DFT results

formula  symmetry  functional  absorption of a small sphere in water (400 to 700 nm) [μm²/μm³]  absorption of a small sphere in water (700 to 1350 nm) [μm²/μm³]
Ti2Nb4Ge5  Ibam  r2SCAN  12  5.3
Y3PtAl5  P-62m  r2SCAN  14  4.9
Ti3NbRu4  Pmmm  r2SCAN  6.4  3.7
Zn3Al2  R-3m  r2SCAN  3.3  1.2